r2SCAN+rVV10 gives amorphous Ge15S85 (remark: a learned potential made the glass; this method failed its lab check; its conductivities tend to be low) a thermal conductivity at 600 K from Allen-Feldman theory of 0.165 W/mK. r2SCAN+U gives Li₃MnAsO₆ (space group C2) a number of electrons in occupied 3d states per Mn atom of 4.8, an occupied Mn 3d band center relative to the valence band maximum of -3.36 eV, a number of electrons in occupied 4s states per As atom of 0.7, an occupied As 4s band center relative to the valence band maximum of -8.70 eV, a number of electrons in occupied 4p states per As atom of 1.1 and an occupied As 4p band center relative to the valence band maximum of -5.05 eV. LDA predicts that Zn2Hg3Te5 (space group I-4m2) has a V/N of 31.2 Å³/atom. r2SCAN+SOC gives n-type carriers in Ba₄Bi₃SbO₁₂ (space group C2/m) (remark: The undoped crystal's own electrons and holes change the coefficient by 10 μV/K or more up to 10¹⁸ per cm³ at 900 K, and the second set's often at heavier doping and lower temperature too. Those values hang on the gap, and on giving electrons and holes the same relaxation time. r2SCAN usually makes a gap too narrow. HSE06 gives these bands a gap of 1.33 eV) a maximum power factor per unit relaxation time (PF/τ) at 300 K of 8.6 ×10¹⁰ W/(m K² s), a maximum power factor per unit relaxation time (PF/τ) at 600 K of 22 ×10¹⁰ W/(m K² s) and a maximum power factor per unit relaxation time (PF/τ) at 900 K of 29 ×10¹⁰ W/(m K² s). r²SCAN gives BaCuSi4O10 (space group P4/ncc) a magnetization of 0.052 T. r²SCAN predicts that Mn₅Ru₃ (space group Cmmm) has a magnetization of 0.36 T and a spin polarisation P(EF) of 24 %. r2SCAN+rVV10 predicts that La₂O₃(0001) with a Sr(111) overlayer has an equilibrium interface separation deq of 2.39 angstrom. r2SCAN+rVV10 gives Rb₂KTl₃Cl₆ (space group C2/m) a vibrational free energy F_vib at T = 50 K of 14 meV/atom, a vibrational free energy F_vib at T = 100 K of 5 meV/atom, a vibrational free energy F_vib at T = 200 K of -30 meV/atom, a vibrational free energy F_vib at T = 298 K of -76 meV/atom, a vibrational free energy F_vib at T = 600 K of -262 meV/atom and a vibrational free energy F_vib at T = 1000 K of -569 meV/atom. r²SCAN predicts that ε-diiron carbide (space group P-31m) has a number of electrons in occupied 3d states per Fe atom of 6.6, an occupied Fe 3d band centre relative to EF of -3.10 eV, a number of electrons in occupied 2p states per C atom of 3.5 and an occupied C 2p band centre relative to EF of -5.91 eV. r²SCAN gives the Mg₄P₆N₁₂Se (211) surface (space group I-43m) (terminated by a half layer of N over N) a vacuum work function of 5.57 eV. PBEsol+DMFT gives V₄WIr₅ (space group P4/mmm) a largest local d moment surviving at long times in the paramagnet of 0.290 Bohr magnetons, a largest instantaneous d-shell magnetic moment of 1.865 Bohr magnetons and a quasiparticle mass enhancement factor m*/mb of 1.226. r²SCAN predicts that scheelite-type calcium chromate(VI) has a bulk modulus B of 88 GPa. Measurements on CaCrO4 (I41/amd) find a bulk modulus of 103.7 GPa. r2SCAN+U predicts that K₄Cu₃Cl₁₀ (space group I4/mmm) has a net magnetic moment μ of 0.00 μB/atom. r2SCAN+U predicts that La₇Mo₇O₃₀ (space group R-3) has a mean linear expansion coefficient α at 1000 K of 9.4 10⁻⁶/K and a mean linear expansion coefficient α at 1300 K of 9.4 10⁻⁶/K. r2SCAN+rVV10 with HSE06 band edges gives a Mg vacancy (V_Mg) in ordered Mg₀.₂₅Cd₀.₅Zn₀.₂₅Te (space group I-4) (remark: further charges may be stable) a charge-state transition level (1-/2-) referenced to the VBM of 0.81 eV and a charge-state transition level (1-/2-) under the CBM of 1.33 eV. r²SCAN predicts that La₄IrPt₂ (space group C2/m) has an unscreened plasma energy of the conduction electrons of 3.10 eV, a lowest unscreened intraband plasma energy over electric-field directions of 2.78 eV, a lowest plasmon frequency of 11.44 eV, a quasi-static Q_LSPR (−ε1/ε2) at 633 nm of 0.06, a fraction of incident sunlight absorbed by an opaque specimen of 48 % and a luminous transmittance T_lum for a 10 nm thin film of 36 %.